With r²SCAN, we obtain for GaAl3P2As2 in Amm2, No. 38 (-1.6% uniaxial deformation along [100]) a lowest ω_opt(Γ) (< 0 if imaginary) of 79.94 cm⁻¹, a ⟨ε∞⟩ of 8.341 and a static refractive index n(0) averaged over directions of 2.888.
Calculations on hexagonal In2ZnS4 in P-3m1, No. 164 with r2SCAN+rVV10 yield an occupied S 3p band centre relative to the VBM of -2.86 eV.